Crystal; Symmetry; System; Theory; Remark; Result
BiTeSe; C2/m; (10-1) surface, ending in Te over Bi; r2SCAN+rVV10; -; "position of filled surface states above the valence band edge 0.10 eV; mean of the two principal surface stresses (tension positive) -0.1 N/m"
tetragonal BaAgO2; P4/mmm, tetragonal; -; DFT-r2SCAN; -; "real part ε_1 of the complex permittivity for 633 nm light 0.08; optical dielectric constant (imaginary part, 633 nm) 1.1"
monoclinic K3Ag2FeF9; C2/m, monoclinic; -; r2SCAN+U; -; average volume per atom 15.5 Å³ per atom
triclinic Y2MgNSe2F; P-1, triclinic; -; DFT-r2SCAN; -; net magnetization 0.00 μB/atom
fcc Pd(111)/rhombohedral Ga7Te10(01-12) stack; -; -; r2SCAN+rVV10; this method failed a lab check: work of separation; interface separation energy 2.13 J/m^2
zinc monoxide; -; sulfur–nitrogen complex (S_O–N_O); DFT-HSE06; "N_O–S_O(+4) may not be converged; N_O–S_O can rearrange into a lower defect"; "transition level (3+/4+) above E_v 0.19 eV; transition level (3+/4+) below E_c 2.34 eV"
LaNiRhSbP; P4/nmm; -; DFT-r2SCAN; -; theoretical E_g (with SOC) 0.00 eV
monoclinic Cu2HfSe3; C2/m, monoclinic; hydrogen in an interstitial position (H_i); DFT-HSE06; -; "transition level (−/+) above E_v 0.92 eV; transition level (−/+) below E_c 0.35 eV"
H4MnAs3NS6; R3; +2.25% biaxial strain in the (0001) plane, other dimensions held; r2SCAN+rVV10; -; effective mass of electrons 0.96 m0
Zr2PdAl2; P4/mbm; -; N12; -; density of electronic states g(E) within roughly 0.2 eV on either side of the Fermi level 0.467 states/eV per atom
triclinic potassium plumbite; P-1, triclinic; -; DFT-r2SCAN; -; "O 2p electron count per atom (filled states) 5.1; DOS-weighted average of E − E_VBM over occupied O 2p states -1.43 eV"
Cu2O; Cmcm; electrons; r2SCAN + spin-orbit coupling; The undoped crystal's own electrons and holes change the coefficient by 10 μV/K or more up to 10¹⁸ per cm³ at 600 K and up to 10¹⁹ at 900 K, and the second set's often at heavier doping and lower temperature too. Those values hang on the gap, and on giving electrons and holes the same relaxation time. r2SCAN usually makes a gap too narrow. HSE06 gives these bands a gap of 1.89 eV; "S (300 K, doping 1e+18 cm⁻³) -554 μV/K; S (300 K, doping 1e+19 cm⁻³) -356 μV/K; S (300 K, doping 1e+20 cm⁻³) -165 μV/K; S (300 K, doping 1e+21 cm⁻³) -36 μV/K"
orthorhombic Ba3Rh3In; Cmcm, orthorhombic; -; DFT-r2SCAN; -; worst-axis resistivity scaling figure of merit ρ_0 × λ 44.8 ×10⁻¹⁶ Ω m²
monoclinic Ba5Mo2O10; Cc, monoclinic; -; DFT-r2SCAN; -; Curie–Weiss temperature -214 K
monoclinic CaGaAl; C2/m, monoclinic; -; DFT-r2SCAN; -; elastic constant C46 4.2 GPa
hexagonal Y3PtIn3Sn2; P-62m, hexagonal; -; DFT-r2SCAN; -; "absorption cross section per particle volume (C_abs/V) for a small sphere immersed in water, 400 to 700 nm 11 μm²/μm³; absorption cross section per particle volume (C_abs/V) for a small sphere immersed in water, 700 to 1350 nm 4.4 μm²/μm³"
monoclinic BaLuAgTeS2; P2_1/m, monoclinic; -; r2SCAN+rVV10; -; "ΔE_hull 33 meV/atom; cohesive energy 4.89 eV/atom; crystal density 6.53 g/cm3; E_form (SOC) -1.778 eV/atom"
double perovskite Ba2NiMoO6; -; -; r2SCAN+U; -; "√⟨u²⟩ per Cartesian component for Ba at 0 K 0.035 angstrom; √⟨u²⟩ per Cartesian component for Ni at 0 K 0.040 angstrom; √⟨u²⟩ per Cartesian component for Mo at 0 K 0.030 angstrom; √⟨u²⟩ per Cartesian component for O at 0 K 0.057 angstrom"
monoclinic Ba4RhPt; P2_1/c, monoclinic; -; DFT-r2SCAN; -; "EFG tensor eigenvalue V_zz for Rh -1.60 ×10²¹ V/m²; EFG asymmetry parameter η at the Rh site 0.68"
monoclinic HgCdO2(100)/tetragonal SnO2(110) stack; -; -; r2SCAN+rVV10; -; "interface separation energy 0.96 J/m^2; shortest film–substrate distance 2.10 angstrom; potential step due to the interface dipole -0.55 eV"
tetragonal TlAu2GaS4; I-4, tetragonal; -; HSE06+D3; -; "theoretical minimum direct band gap 0.19 eV; crystal density 7.42 g/cm3; E_hull (compound itself excluded from the hull) 154 meV/atom"
monoclinic ordered Ta0.5Nb0.5GeSi; C2/m, monoclinic; -; DFT-PBEsol; -; room-temperature resistivity 11.0 μΩ cm
Pm-3m YPt3(110) on Pbcn CaB2O4(001); -; -; r2SCAN+rVV10 with HSE06 band edges; this method failed a lab check: a barrier's change between two metals on one substrate; "barrier height Φ_Bn 3.06 eV; barrier height Φ_Bp 4.16 eV"
tetragonal MnIrAl; I4/mmm, tetragonal; -; DFT-r2SCAN; -; E_form -0.70 eV/atom
orthorhombic Rh5Ga2Al; Pbam, orthorhombic; -; DFT-r2SCAN; -; "free-carrier plasma energy without interband screening 2.81 eV; unscreened plasma energy (minimum over polarisation directions) 2.14 eV; energy of the lowest plasmon mode 19.58 eV; −ε_1/ε_2 at 633 nm 0.11; solar absorptance at zero transmittance 37 %; T_lum (film thickness 10 nm) 17 %"
trigonal GePbC2; P3m1, trigonal; -; MACE-MPA-0 (machine-learned potential); doubtful: it includes the strain energy of another functional's geometry; E_form 1.03 eV/atom
orthorhombic Pd5AgAu2; Pbam, orthorhombic; -; DFT-r2SCAN; -; E_form -0.08 eV/atom
amorphous Mo77Cu23; -; -; DFT-r2SCAN; "a learned potential made the glass; some cells are partly ordered"; volumetric mass density 9.73 g/cm3
HoSF; P4/nmm; -; r2SCAN + spin-orbit coupling; -; "intrinsic a-axis thermopower at 900 K -399 μV/K; S_c (undoped, 900 K) -774 μV/K"
tetragonal LaZn4Si3; P4/mmm, tetragonal; -; DFT-r2SCAN; -; "magnitude of the Zn quadrupole coupling constant 7.70 MHz; highest nuclear quadrupole resonance frequency of zinc 2.31 MHz"
orthorhombic Ba2AlGe; Amm2, orthorhombic; -; DFT-r2SCAN; -; "width of the hyperbolic frequency range 0.00 eV; avg. Im ε_inter for λ from 800 to 2500 nm 12"
trigonal Ca2Ga2O2Se3; P-3m1, trigonal; -; DFT-HSE06; -; theoretical E_gap 0.66 eV